When cubic MgCu<sub>23</sub>Al<sub>8</sub> (Fm-3m, cubic) is calculated with DFT (r2SCAN), the magnetization M is 0.0 μB per atom.

We ran r2SCAN+U on triclinic Li<sub>5</sub>Fe<sub>2</sub>(CO<sub>3</sub>)<sub>2</sub>(PO<sub>4</sub>)<sub>2</sub> (P1, triclinic) and found that its magnetization M is 0.0 μB per atom.

When monoclinic FeNi<sub>2</sub>Se<sub>4</sub> (C2/m, monoclinic) (↑↑↓) is calculated with OFR2, the magnetization M is 0.0 μB per atom.

When orthorhombic ZrTi<sub>5</sub>Ir<sub>6</sub> (Immm, orthorhombic) is calculated with DFT (r2SCAN), the magnetization M is 0.0 μB per atom.